## Pt2NiGe (space group Fmmm)
DFT (r2SCAN) results
electronic density of states N(EF) with SO coupling: 0.24 per eV per atom

## orthorhombic barium tetratitanate (space group Pmmn), Nb_Ti defect, site 4e at 0.25 0.54 0.69
DD-RSH-CAM results
(+/0) thermodynamic transition level above the valence band edge: 4.21 eV
(0/-) thermodynamic transition level above the valence band edge: 5.37 eV

## monoclinic Y(SH)2Cl (space group P21/m)
r2SCAN+rVV10 results
Bader volume averaged over Y sites: 14.3 Å^3
Bader volume averaged over H sites: 6.5 Å^3
Bader volume averaged over S sites: 24.8 Å^3
Bader volume averaged over Cl sites: 31.8 Å^3

## LiNaBi2Te4 (space group Imma), Imma order with 62% unlike pairs
DFT-PBEsol results
ΔE relative to the P2/m configuration: 56.97 meV per atom

## wurtzite zinc oxide, H_i–V_O pair
hybrid DFT (HSE06) results
Eb for V_O^{2+} + H_i^{+} ⇌ (V_O–H_i)^{3+} (positive = bound): -0.66 eV

## tetragonal magnesium tin nitride (space group I-42d), V_N defect
hybrid DFT (HSE06) results
(3+/2+) thermodynamic transition level above the valence band edge: 0.05 eV
(3+/2+) thermodynamic transition level below the conduction band edge: 2.13 eV
(2+/+) thermodynamic transition level above the valence band edge: 0.16 eV
(2+/+) thermodynamic transition level below the conduction band edge: 2.02 eV
(+/0) thermodynamic transition level above the valence band edge: 2.15 eV
(+/0) thermodynamic transition level below the conduction band edge: 0.03 eV

## Mn5Si3-type Zr5Si3 (space group P63/mcm)
DFT (r2SCAN) results
E_f: -0.9 eV per atom
measured: formation enthalpy = -613 kJ/mol

## tetragonal Y2Ni4ZnGa3 (space group P-4m2)
DFT (r2SCAN) results
logarithmic volume derivative of the magnetic moment: 4.61
inverse volume compressibility: 117 GPa

## orthorhombic YHfNO2 (space group I212121), on the lattice of ScHfNO2
LAK results
theoretical bandgap: 3.0 eV

## orthorhombic C2H6N4O4PRb (space group Fdd2)
r2SCAN+rVV10 results
bulk modulus B0: 31 GPa

## monoclinic NiPd3Si4 (space group P21/m)
DFT (r2SCAN) results
average net Bader charge per Ni atom: -0.33 e
average net Bader charge per Pd atom: -0.68 e
average net Bader charge per Si atom: 0.59 e

## triclinic C16H8Cl2N2O2S2 (space group P-1)
r2SCAN+rVV10 results
E_f: -0.1 eV per atom

## orthorhombic Be4NiO5 (space group Pmn21)
DFT (r2SCAN) results
volumetric mass density: 3.91 g/cm^3
formation energy ΔEcp relative to the most competing phases: 68 meV per atom
cohesive energy per atom: 5.95 eV per atom

## monoclinic indium sulfide (space group C2/m)
hybrid DFT (HSE06) results
theoretical monolayer bandgap Eg: 2.22 eV

## orthorhombic HfNbMoGa2 (space group Cmmm)
DFT (r2SCAN) results
V/N: 17 Å^3/atom

## triclinic CdZnSi2SbP3 (space group P1)
RS-DDH results
theoretical Eg^dir: 1.464 eV

## orthorhombic MgGeN2 (space group Pna21), holes
r2SCAN with spin–orbit coupling results
maximum power factor divided by relaxation time at 300 K with a Seebeck coefficient magnitude of at least 100 μV/K: 8.9 ×10¹⁰ W/(m K² s)

## tetragonal ZrTcSb (space group I4/mmm)
DFT (r2SCAN) results
σ_abs/V for a small spherical nanoparticle in water at λ = 400–700 nm: 9.9 μm²/μm³
σ_abs/V for a small spherical nanoparticle in water at λ = 700–1350 nm: 6.2 μm²/μm³

## Ba2CuN2 (space group I4/mmm)
r2SCAN with spin–orbit coupling results
orbital moment of Cu for c-axis magnetisation: 0.012 μB
copper orbital moment m_orb for S ∥ a: 0.021 μB

## tetragonal HfSnO4 (space group I-4m2), at 600 K
DFT (r2SCAN) results
cubic force at classical thermal amplitudes (% of harmonic): 19
percentage contribution of four-phonon processes to the scattering of heat-carrying phonons: 10
coherence contribution to lattice thermal conductivity in percent: 4

## KPdSb2 (space group R3m)
r2SCAN+rVV10 results
lightness (L*): 74
CIELAB a*: -3
b*: 4
chroma (C*ab): 5

## orthorhombic Mg5MnPt6 (space group Immm)
DFT (r2SCAN) results
modulus of rigidity (G): 67.0 GPa
E-modulus: 174 GPa
Poisson coefficient: 0.30
volumetric mass density: 12.1 g/cm^3
inverse volume compressibility: 143 GPa
universal elastic anisotropy index: 0.83

## monoclinic Ba6PdSe5 (space group C2/m), at 300 K
r2SCAN+rVV10 results
lattice thermal conductivity along the a axis within a single 100 nm grain: 3.2 W m-1 K-1
intragranular κ_lat along the b axis (grain size 100 nm): 2.9 W m-1 K-1
c-axis lattice thermal conductivity of a single 100 nm grain: 3.2 W m-1 K-1

## trigonal CsMnO6At (space group P312), V_O^{0} defect, 27-atom cell
DFT-PBEsol results
remark: doubtful
theoretical largest energy gap near the Fermi level: 0.311 eV

## cubic CaYIr (space group F-43m)
DFT (r2SCAN) results
plasmonic FOM (−Re ε/Im ε) at 633 nm: 0.71
αs (opaque sample): 46 %
fraction of daylight transmitted by a 10-nm-thick film: 48 %
⟨ε2^inter⟩ (800–2500 nm): 34

## a-SiO2-MgO-Al2O3 (molar ratio 82.3:13.5:4.2)
r2SCAN+rVV10 results
remark: a learned potential made the glass
κ_min (Cahill-Pohl, 300 K): 1.1 W m-1 K-1
high-temperature minimum thermal conductivity (Cahill model): 1.3 W m-1 K-1
longitudinal sound velocity: 6.05 km s⁻¹
shear sound velocity: 3.69 km s⁻¹

## rhombohedral Ba3MnUS6 (space group R-3c)
r2SCAN+rVV10 results
modulus of rigidity (G): 32.6 GPa
E-modulus: 81.8 GPa
Poisson coefficient: 0.26
volumetric mass density: 5.23 g/cm^3
inverse volume compressibility: 55.9 GPa
universal elastic anisotropy index: 0.16

## GaN/a-Ta0.7Mg0.3O2.05 interface
DFT (r2SCAN) results
remark: a learned potential made the glass
mass density of the insulator: 6.276 g/cm^3
optical permittivity of the dielectric: 3.546

## YSb3O9 (space group P21/m)
r2SCAN shifted to the HSE06 gap results
refractive index at 589 nm at 21° to the c axis: 1.97
refractive index along the b axis at 589 nm: 1.99
real part of the refractive index at 589 nm with the electric field 25° off the a axis: 2.02

## orthorhombic thallium fluoride (space group Pbcm)
r2SCAN+rVV10 results
bulk modulus B0: 23 GPa
measured: bulk modulus = 19.1 GPa

## monoclinic BeZn3SeTe3 (space group Cm), V_Se^{0} defect, 32-atom cell
DD-r2SCANH results
theoretical largest energy gap near the Fermi level: 2.277 eV
theoretical HOMO-LUMO gap: 2.277 eV

## trigonal KGaZrBr6 (space group P-31c)
r2SCAN+rVV10 shifted to the HSE06 gap results
refractive index extrapolated to infinite wavelength: 2.04
high-frequency dielectric constant ε∞: 4.16
RI at 589 nm: 2.23
double refraction at long wavelengths: 0.168
Δn(589 nm): 0.323
Abbe's number: 4.5